crystal	space group	theory	result
rhombohedral KSc(CO3)2	R-3	r2SCAN shifted to the HSE06 gap	E_onset (direct absorption, α = 1/μm) 6.22 eV; computed absorption edge offset above E_g 0.42 eV; E_onset (direct absorption, α = 10/μm) 6.72 eV; direct absorption coefficient at 589 nm 0.00 per μm; theoretical maximum power conversion efficiency of a 0.5 μm thick solar cell from direct absorption 0.0 %
orthorhombic Zr3N2	Immm	DFT (r2SCAN)	magnetic moment per atom 0.0 Bohr magnetons per atom